Computed values

BaSrMgTeO$_6$ (F$\bar{4}$3m), at 300 K by DFT-r2SCAN -> lattice thermal conductivity 2.4 W m⁻¹ K⁻¹, monoisotopic lattice thermal conductivity 2.4 W m⁻¹ K⁻¹, κ$_{lat}$ (grain size 100 nm) 2.2 W m⁻¹ K⁻¹, phonon thermal diffusivity 0.95 mm²/s, C$_V$ 2.53 MJ/(m³ K), C$_v$-weighted anharmonic phonon linewidth as % of frequency 3.3
La$_6$BO$_6$N$_3$ (Cmcm) by r²SCAN + SOC (remark: The undoped crystal's own electrons and holes change the coefficient by 10 μV/K or more up to 10¹⁸ per cm³ at 900 K, and the second set's often at heavier doping and lower temperature too. Those values hang on the gap, and on giving electrons and holes the same relaxation time. r2SCAN usually makes a gap too narrow. HSE06 gives these bands a gap of 2.02 eV) -> intrinsic Seebeck coefficient at 900 K -534 uV/K
zinc-blende ZnSe (F-43m), interstitial H, in the growth that favours it most by r²SCAN with HSE06 band edges -> ΔH$_f$ (E$_F$ = E$_{VBM}$ + E$_g$/2) 2.05 eV
InAl3Sb2As2 (Cm), -1.6% biaxial strain in the (010) plane by DFT (LDA) (remark: doubtful: the gap is so narrow that the bands may be crossed or inverted) -> calculated VBM–CBM gap 0.02 eV
magnesium selenate (MgSeO$_4$) (Cmcm), fluorine substituting for oxygen, site 8f at 0 0.24 0.04, in equilibrium with the phases into which the crystal would decompose by r²SCAN with HSE06 band edges -> ΔH$_f$ (E$_F$ = E$_{VBM}$ + E$_g$/2) 2.04 eV
CaRu2GeP (Fmm2) by DFT-PBEsol -> N(E) within ~0.4 eV of E$_F$ 0.462 states/eV per atom, maximum zone-centre vibrational frequency of the computational cell 386.2 1/cm
Sc$_2$ZrFe$_3$Ge$_3$ (Pnma), double counting: fixed, bands: pbesol, kelvin: 600 by PBEsol+DMFT at 600 K with a fixed double counting -> proportion of states on the magnetic ions at the poorer edge of the DMFT band gap, defined as 0 if the gap is absent or set by a broad band 0.00 %
Ti$_2$BN (Cmcm) by DFT-r2SCAN -> volumetric mass density 4.96 g/cc, E$_{compound}$ − E$_{competing}$ phases 19 meV per atom, cohesion energy 6.53 eV/atom, N(E$_F$) 0.34 per eV per atom
CsCdP$_3$O$_9$ (Pnma), cadmium self-interstitial by DFT-HSE06 (remark: further charges may be stable) -> charge-state transition level (+1/+2) referenced to the VBM 2.92 eV, charge-state transition level (+1/+2) under the CBM 3.50 eV, charge-state transition level (0/+1) referenced to the VBM 3.39 eV, charge-state transition level (0/+1) under the CBM 3.03 eV
Ti4NbZn3 (Pmmm) by DFT-r2SCAN -> partial DOS of Ti 3d states at E$_F$ per eV and Ti atom 1.02, partial DOS of Nb 4d states at E$_F$ per eV and Nb atom 0.59, partial DOS of Zn 3d states at E$_F$ per eV and Zn atom 0.015
CaZnSi$_2$O$_6$ clinopyroxene(110) slab, terminated by O over Zn by DFT-r2SCAN -> change in distance of the outermost O atoms from the slab midplane on relaxation 0.02 Å
MoGaAl$_4$ (Cmc2$_1$) by DFT-r2SCAN -> real dielectric function ε$_1$(633 nm) 7.8, imaginary part of the dielectric function at 633 nm 27
amorphous ZnO-GeO$_2$-HfO$_2$-SnO$_2$ (molar ratio 49:22:17:12) by r²SCAN+rVV10 (remark: a learned potential made the glass) -> specific mass 6.34 g/cc
C$_{12}$H$_{11}$Cl$_2$N$_3$Zn (P$\bar{1}$) by DFT-HSE06 -> calculated VBM–CBM gap 2.01 eV
PdPtAu (C2/m) by DFT-r2SCAN -> number of electrons in occupied 4d states per Pd atom 9.3, centre of gravity of the occupied Pd 4d states with respect to the Fermi energy -2.36 eV, number of electrons in occupied 5d states per Pt atom 9.0, centre of gravity of the occupied Pt 5d states with respect to the Fermi energy -2.78 eV, number of electrons in occupied 5d states per Au atom 9.7, centre of gravity of the occupied Au 5d states with respect to the Fermi energy -4.07 eV
CsRb$_2$AsCl$_6$ (P2$_1$/c) by r²SCAN+rVV10 -> E$_{hull}$ 65 meV per atom, cohesion energy 3.07 eV/atom, volumetric mass density 3.01 g/cc
Ag$_2$GeTe$_3$(010) slab (Cc), 6.7 Å film by mBEEF -> surface EA 5.12 eV
HgCd4Te5 (R3m), electrons by r²SCAN + SOC (remark: The undoped crystal's own electrons and holes change the coefficient by 10 μV/K or more up to 10¹⁸ per cm³ at 900 K, and the second set's often at heavier doping and lower temperature too. Those values hang on the gap, and on giving electrons and holes the same relaxation time. r2SCAN usually makes a gap too narrow. HSE06 gives these bands a gap of 0.75 eV) -> thermopower S with 1e+18 carriers/cm³ at 900 K -224 uV/K, thermopower S with 1e+19 carriers/cm³ at 900 K -140 uV/K
MgLa$_5$Sc$_2$ (I4mm), manganese substituting for magnesium, 1 in 4 by DFT-PBEsol -> cell parameter a 6.947 Å, c-axis lattice parameter 9.823 Å, average nearest-neighbor distance at the 12-coordinate dopant site 3.379 Å, relative variation of the volume per atom -1.178 %
Hf4C2Bi (R-3m) by DFT-r2SCAN -> ε$_2$^inter(0.5 eV) 68, ε$_2$^inter(0.75 eV) 39, ε$_2$^inter(1 eV) 45, ε$_2$^inter(1.25 eV) 36, ε$_2$^inter(1.5 eV) 25, ε$_2$^inter(2 eV) 13
Fe$_2$Ni$_2$Al (R$\bar{3}$m) by PBEsol+DMFT -> calculated VBM–CBM gap 0.00 eV
Ag2B2SeTe3 (C2), +3% biaxial strain in the (001) plane by DFT-HSE06 -> calculated E$_g$ (direct) 1.779 eV
Mg$_2$ZnSeS$_2$ (Cmc2$_1$) by DFT-r2SCAN -> incompressibility 61 GPa
boron monoselenide (BSe) (P$\bar{3}$m1) by DD-r²SCANH -> calculated VBM–CBM gap 2.95 eV